First-principles data

PBEsol+DMFT gives VTa8 (I4/mmm) an electronic heat capacity coefficient γ of 29.844 mJ/(mol K²).

r2SCAN gives BaCaZn2Ga2 (P-3m1) an energy above hull of 0.0 meV/atom, a cohesive energy of 2.58 eV/atom, a states at Fermi level of 0.37 per eV per atom, an unenhanced Sommerfeld coefficient of 5.28 mJ/(mol K²) and a density of 5.11 g/cm³.

PBEsol+DMFT predicts that face-centered cubic palladium (Pd) has an electronic heat capacity coefficient γ of 6.929 mJ/(mol K²). Experiment gives it a Sommerfeld coefficient of 9.4 mJ/(mol K²).

r2SCAN+rVV10 gives a-Sb–Se (11 at.% Sb and 89 at.% Se) a vibrational entropy at 300 K of 5.45 k_B per atom and a zero-point energy of 23.2 meV/atom.